DD-RSH-CAM run on γ-Ge3N4 (Fd-3m), Al on Ge's site, site 16d at 0.5 0.5 0.5 (remark: further charges may be stable) finished: (-/0) CTL above the VBM = 0.51 eV, (-/0) CTL below the CBM = 3.32 eV
r2SCAN+rVV10 run on C₈H₆EuNO₈ (P1̄, No. 2) finished: me* at 6° from [111] = 6.7 m0, me* at 12° from [101̄] = 22 m0
r2SCAN meta-GGA run on NdIr2Si2 (I4/mmm) finished: bulk resistivity times mean free path along the axis where the product is largest = 20.7 ×10⁻¹⁶ Ω m²
mBEEF run on LaAu₄Sb (F4̄3m, No. 216) (remark: doubtful: the average over energy may be far from the value at the Fermi level itself, and can even change the other way) finished: D(E) averaged from about 0.2 eV below to about 0.2 eV above EF = 0.262 states/eV per atom
r2SCAN+U run on RbPuIrO₆ (C2/m, No. 12) finished: PDOS(EF) of plutonium 6d orbitals per eV per atom of Pu = 0.012, PDOS(EF) of plutonium 5f orbitals per eV per atom of Pu = 0.15, PDOS(EF) of iridium 5d orbitals per eV per atom of Ir = 0.38, PDOS(EF) of oxygen 2p orbitals per eV per atom of O = 0.084
r2SCAN meta-GGA run on V₂Ru₂CoNiPt₂ (Pmmm, No. 47), 2 + 2 superlattice finished: volume per atom = 12.9 Å^3/atom
HSE06 hybrid DFT run on CaCdPH (R3̄m, No. 166), on the lattice of CaZnPH finished: calculated lowest direct band-gap energy E_dir = 2.783 eV
r2SCAN with spin–orbit coupling run on MnFeIr2 (P4/mmm) finished: spin-only saturation magnetization μ₀M_s = 0.14 T
PET-MAD-S 1.6 (machine-learned potential) run on Rb₂NaInF₆ (I4/m, No. 87) (remark: doubtful) finished: E_f = -3.04 eV per atom
dielectric-dependent PBE0 run on a-P₂O₅/Ge (remark: a learned potential made the glass; this method failed its lab check) finished: calculated gate dielectric bandgap = 8.908 eV
r2SCAN with spin–orbit coupling run on LiNO3·3H2O (Cmcm), holes (remark: The holes are so heavy that they may hop rather than move in bands, which the calculation assumes) finished: maximum PF/τ at 300 K = 5.2 ×10¹⁰ W/(m K² s), maximum PF/τ at 600 K = 4.0 ×10¹⁰ W/(m K² s), maximum PF/τ at 900 K = 3.2 ×10¹⁰ W/(m K² s)
PET-OMat-S (machine-learned potential) run on Rh₃NiGa₂ (P4/mmm, No. 123) finished: lowest ω_opt(Γ) (< 0 if imaginary) = 86.41 cm⁻¹